Calculated properties

Calculations on Cs₃SnF₅ in Pm with r²SCAN yield a net magnetic moment μ of 0.00 μ_B/atom.